Simulation summary

According to r2SCAN, NaAlTa(PO4)3 (space group R3c, #161) has an energy above hull of 0.0 meV/atom, a cohesive energy of 5.90 eV/atom, a density of 3.77 g/cm³ and a formation energy with spin-orbit coupling of -2.737 eV/atom.

According to HSE06, CsSrBr2Cl (space group P4/mmm, #123) has a calculated band gap of 5.62 eV.

According to r2SCAN with HSE06 band edges, the Sm(Lu) defect in Lu2Ti4O11 (space group C2/c, #15) (in the growth that favours it most) (remark: further charges may be stable) has a formation energy with Fermi level at valence band top (charge 0) of 0.27 eV.

According to r2SCAN+rVV10 and r2SCAN, Cd3Te2S (space group P3m1, #156) has an electron Frohlich coupling of 0.351, an electron polaron binding of 8.9 meV, an electron polaron mass of 0.11 m_e, a hole Frohlich coupling of 0.797, a hole polaron binding of 20 meV and a hole polaron mass of 0.68 m_e.

At the r2SCAN with HSE06 band edges level, the C(O) defect in La5O2NS4 (space group C2/m, #12) (site 4i at 0.5 0 0.09) (remark: further charges may be stable) shows a transition level above valence band (+3/+2) of 0.48 eV, a transition level below conduction band (+3/+2) of 1.79 eV, a transition level above valence band (+2/0) of 1.04 eV, a transition level below conduction band (+2/0) of 1.23 eV, a transition level above valence band (0/-1) of 1.07 eV and a transition level below conduction band (0/-1) of 1.21 eV.

Experimentally, Sb2S3 (Pnma) has a smallest direct gap of 1.72 eV (single crystal, direct, optical absorption). At the optB86b-vdW level, orthorhombic Sb2S3 shows a calculated least direct gap of 1.28 eV.

According to MS0, the Al(Ga) defect (12-fold site) in YCu4Ga6 (space group P-6m2, #187) (1 in 18) (remark: doubtful: it includes the strain energy of another functional's geometry) has a substitution energy of -0.11 eV.

According to r2SCAN, Y4GaSbN (space group Cmcm, #63) has a states at Fermi level with spin-orbit coupling of 0.57 per eV per atom.

At the r2SCAN+U level, Mg14ZnNiO16 (space group P4/mmm, #123) shows a bulk over shear modulus of 1.33, a longitudinal sound speed of 9.24 km/s, a transverse sound speed of 5.66 km/s, a mean sound speed of 6.25 km/s, a Debye temperature of 885 K and a minimum lattice thermal conductivity of 2.6 W/(m K).

At the r2SCAN level, La4InGe (space group C2/c, #15) shows a calculated band gap of 0.00 eV.

According to r2SCAN+rVV10, Ba6BiAs2Br3 (space group C2/m, #12) has a nearest neighbours (Ba–As) of 3.24 Å, a nearest neighbours (Ba–Bi) of 3.39 Å and a nearest neighbours (Ba–Br) of 3.43 Å.

According to r2SCAN+rVV10, CuInUTe3 (space group Cmcm, #63) has a volume of 30.0 Å³ per atom.

According to vdW-DF3-opt2, Ga2AlB2N5 (space group R3m) (at 9 GPa) has a mean electron effective mass of 0.42 electron masses.

According to r2SCAN, Sr2Au3Ga4Sb (space group P-4m2, #115) has a quadrupole coupling size (Sb) of 308 MHz and a highest NQR line (Sb) of 92.4 MHz.

According to r2SCAN+rVV10 and r2SCAN, C2H9N4NaO3S (space group P-1, #2) has an electron Frohlich coupling of 8.95 and a mean longitudinal polar phonon of 41 meV.

According to r2SCAN, KTlReF6 (space group P-31c, #163) has an energy above hull of 38 meV/atom, a cohesive energy of 4.22 eV/atom, a density of 5.33 g/cm³ and a formation energy with spin-orbit coupling of -2.442 eV/atom.

At the r2SCAN with HSE06 band edges level, the V(Be) defect in stannite Cu2BeSnS4 (in the growth that favours it most) (remark: further charges may be stable) shows a formation energy with Fermi level at valence band top (charge -1) of 1.44 eV and a formation energy with Fermi level at valence band top (charge -2) of 2.45 eV.

At the r2SCAN+U level, CrNbO4 (space group Pbcn, #60) shows an electron density of states mass of 3.2 m_e, an effective density of conduction states at 300 K of 1.5e+20 per cm³, a distance to the next conduction band of its spin of 0.14 eV, a hole mass of 6.7 m_e, a hole density of states mass of 11 m_e and an effective density of valence states at 300 K of 8.6e+20 per cm³.

According to r2SCAN, Cu8Al (space group I4/mmm, #139) has an absorption of a small sphere in water (400 to 700 nm) of 30 μm²/μm³ and an absorption of a small sphere in water (700 to 1350 nm) of 0.93 μm²/μm³.

At the the study of a defect (r2SCAN, against HSE06's band edges) level, the Fe(Al) defect in Ga3AlN4 (space group Pm, #6) shows a defect's formation energy in mid-gap, under the growth that favours it of 1.47 eV.

At the r2SCAN level, the Fe(Ti) defect in O66.67Ti33.33 glass (mean over sites) (remark: the same calculation in HSE06 failed its lab check; a learned potential made the glass) shows a transition level above valence band (0/-1) of 1.04 eV, a transition level above valence band (-1/-2) of 2.61 eV, a transition level above valence band (-2/-3) of 3.02 eV and a transition level above valence band (+1/-1) of 0.82 eV.

According to PBEsol, MgMnTeO6 (space group P312, #149) (remark: not the ground state) has a calculated band gap of 1.10 eV.

At the r2SCAN+U level, MnInCr2O6 (space group P1, #1) shows a rms displacement along one axis at 298 K (Mn) of 0.059 Å, a rms displacement along one axis at 298 K (In) of 0.063 Å, a rms displacement along one axis at 298 K (Cr) of 0.056 Å and a rms displacement along one axis at 298 K (O) of 0.070 Å.

At the r2SCAN shifted to the HSE06 gap level, CsHfON (space group Pca21, #29) shows a refractive index at long wavelengths of 1.97, an electronic permittivity of 3.89, a refractive index at 589 nm of 2.02, a birefringence at long wavelengths of 0.027, a birefringence at 589 nm of 0.031 and a Abbe number of 28.